First-principles data

NaHS<sub>4</sub> in P-1 / r²SCAN+rVV10 / unit cell volume 248.6 Å³ / number of formula units Z 2